formula, space group, functional, result
FeMnO2, "I41/a, No. 88", r²SCAN+U, largest atomic moment 4.18 μB; magnetisation 0.00 T; lead of parallel spins over the best other order -53 meV per magnetic atom
O5Ta4, "Cmmm, No. 65", r²SCAN+rVV10, volume 12.1 Å³/atom